[DFT-r2SCAN] Pd6Au5Bi (#71): stiffness matrix element C11 = 199 GPa, stiffness matrix element C12 = 145 GPa, stiffness matrix element C13 = 115 GPa, stiffness matrix element C22 = 177 GPa, stiffness matrix element C23 = 148 GPa, stiffness matrix element C33 = 196 GPa